First-principles data

When MgSbTe2I in R-3m is calculated with r²SCAN+rVV10, the unit-cell volume (hexagonal axes, Z = 6) is 971.4 Å³.

We ran DFT (PBE) on PbSi2C3 in Imm2 and found that its unit-cell volume (12 atoms) is 152.9 Å³.

We ran GFN1-xTB (tight binding) on Ti3ZrN4 in I4/mmm and found that its conventional cell volume is 301.9 Å³ and its number of formula units Z is 4.

We ran r²SCAN+rVV10 on cubic dinitrogen tetroxide in Im-3 and found that its cell volume is 438.8 Å³ and its number of formula units Z is 6.

When IrW in P4/mmm is calculated with r2SCAN meta-GGA, the unit-cell volume is 29.92 Å³ and the number of atoms in the cell is 2.

When manganese aluminum (MnAl) in Pm-3m is calculated with PET-OMat-S (machine-learned potential), the unit-cell volume (2 atoms) is 25.32 Å³.

When chalcopyrite zinc germanium arsenide is calculated with DFT (PBE), the volume of the conventional unit cell is 379.7 Å³, the number of formula units Z is 4 and the volume per atom is 23.73 Å³.

We ran TM on TlSe-type GaInTe2 and found that its unit cell volume is 451.7 Å³ and its number of formula units Z is 4.